Cd2Al2SiGeO8F2 [C2]
functional: DSH
computed smallest valence-to-conduction band gap at the same k-point: 6.255 eV

Ba2ThPoO6 [R-3]
functional: r2SCAN
unsigned quadrupole coupling constant (QCC) of O: 1.81 MHz
highest NQR transition frequency for O: 0.502 MHz

F-43m AlSb(111)B with a P-31m Ta2N(0001) overlayer
functional: r2SCAN+rVV10
shortest nearest-neighbor distance across the interface: 2.75 Å
interfacial dipole: -0.02 eV

MgHgS2 [I-42d]
functional: r2SCAN
electronic part of the relative permittivity (ε_el): 5.51
ionic part of the relative permittivity: 6.36
index of refraction: 2.35
linear birefringence: 0.017
sub-gap reflectivity R: 0.162
electronic dipole polarizability: 13.9 Å³ per formula unit

α-TiCl3 [R-3], sheet, 1 layer
functional: rev-vdW-DF2
cleavage energy E_cl: 0.23 J m-2

Li2MgMnBr6 [R3]
functional: r2SCAN+U
total magnetic moment per atom: 0.00 μB per atom

Ca2MnN2 [C2/m]
functional: r2SCAN
principal EFG component V_zz at the Mn site: -9.75 ×10²¹ V/m²
asymmetry parameter of the electric field gradient at Mn: 0.12
unsigned quadrupole coupling constant (QCC) of Mn: 77.8 MHz
highest NQR transition frequency for Mn: 23.3 MHz

spinel ZnCo2O4
functional: B3LYP
formation enthalpy: -1.59 eV per atom

LaPdAl [P-62m]
functional: r2SCAN
DOS at the Fermi level: 0.68 per eV per atom

K2CeMgSe4 [P2/m]
functional: r2SCAN+rVV10
occupied Se 4p band center relative to the valence band maximum: -1.27 eV

PbCrO4 [P21/c]
functional: optB88-vdW
c33: 79.9 GPa
c44: 25.5 GPa
c66: 17.2 GPa

Ba7Bi2AsO2 [I4/mmm]
functional: r2SCAN+rVV10
bulk elastic modulus: 39 GPa

Nb4Ir5In [P4/mmm]
functional: r2SCAN
interband imaginary permittivity ε″ at 0.5 eV: 57
interband imaginary permittivity ε″ at 0.75 eV: 31
interband imaginary permittivity ε″ at 1 eV: 17
interband imaginary permittivity ε″ at 1.25 eV: 17
interband imaginary permittivity ε″ at 1.5 eV: 17
interband imaginary permittivity ε″ at 2 eV: 25

Ca3NiGa3 [C2/m]
functional: r2SCAN
reflectance (λ = 450 nm): 52 %
reflectance (λ = 550 nm): 60 %
reflectance (λ = 633 nm): 62 %
reflectance (λ = 650 nm): 63 %

(11-20) CoPt2Ni3 surface [P3m1], 7.9 Å film
functional: EAM (force field)
surface formation energy: 2.40 J m-2

TiVSn2S8 [P-3m1], -1.2% biaxial strain in the (0001) plane
functional: PBEsol+SOC
computed electronic band gap: 0.00 eV

AgCuCdSnSe4 [I-4], vacancy on the Sn sublattice
functional: r2SCAN+rVV10 with HSE06 band edges
number of unpaired spins in charge state +2: 0.00
number of unpaired spins in charge state +1: 1
number of unpaired spins in charge state 0: 0.00

RaSr2O3 [P-3m1]
functional: r2SCAN
hole effective mass in the ab plane: 3.1 m_e
hole effective mass along [001]: 2.9 m_e

Zr3Co2PdAl3 [P-62m]
functional: r2SCAN
length of lattice vector a: 6.980 Å
unit-cell parameter c: 3.475 Å
mass density: 6.556 g/cm3
avg. NN distance r_NN: 2.609 Å
minimum distance between any two atoms: 2.521 Å

(110) SrPd surface [Cmcm], outermost layer Sr, subsurface Pd
functional: r2SCAN
out-of-plane displacement of outer strontium atoms (positive away from the slab centre): -0.14 Å

AcAs [Fm-3m]
functional: LAK
cell volume per atom: 34.6 Å³ per atom

2H-NbSe2
functional: r2SCAN+rVV10
interband imaginary permittivity ε″ at 0.5 eV: 0.03
interband imaginary permittivity ε″ at 0.75 eV: 0.02
interband imaginary permittivity ε″ at 1 eV: 1.8
interband imaginary permittivity ε″ at 1.25 eV: 6.0
interband imaginary permittivity ε″ at 1.5 eV: 7.0
interband imaginary permittivity ε″ at 2 eV: 5.2

KCu4AsS4 [P2_1]
functional: r2SCAN
formation enthalpy: -0.47 eV per atom

Sr4Mg2BiAsSb2 [Pm]
functional: PBEsol
remark: doubtful
static dielectric constant κ: 19.5